Calculated properties

Crystal, Symmetry, Method, Remark, "Mixing enthalpy (reference states: Ca and Li, both in space group Fm3̄m) [meV/atom]"
Li3Ca, Pm-3m, PBE, doubtful: the cell and its end members may not have kept one structure, 64.06